Al₆VTa [#65]; r2SCAN; cell volume V (16 atoms) 241.6 Å³
CrSmGe₃ [#194]; PBEsol; volume of the unit cell 177.7 Å³; number of atoms in the cell 10
RhMgSi [#62]; PBEsol; volume of the unit cell 182.0 Å³; number of atoms in the cell 12
Au₃CuLu₃CaSi₄ [#194]; r2SCAN; unit cell volume (Z = 2) 468.7 Å³
Sb₃AsS₆ [#26]; r2SCAN; cell volume (20 atoms) 507.2 Å³; volume per atom 25.36 Å³
TlNa₂KBr₃Cl [#6]; PBEsol; cell volume 235.5 Å³; number of formula units Z 1
niobium dioxide [#225]; MACE-MPA-0 (machine-learned potential); unit cell volume (Z = 4) 129.1 Å³; volume per atom 10.75 Å³
TcTiSi₄ [#65]; r2SCAN; unit cell volume 159.0 Å³; number of formula units Z 2
Fe₇Si₂O₁₂ [#15]; LDA; volume of the conventional unit cell (Z = 4) 805.1 Å³
USm₂Se₅ [#62]; r²SCAN+rVV10; unit cell volume 800.3 Å³; number of atoms in the cell 32
Ni₉CoFe₂ [#123]; PBEsol; cell volume V (Z = 1) 126.3 Å³; volume per atom 10.52 Å³
GeBiInTe₄ [#160]; rVV10; cell volume (hexagonal axes) 684.0 Å³; number of formula units Z 3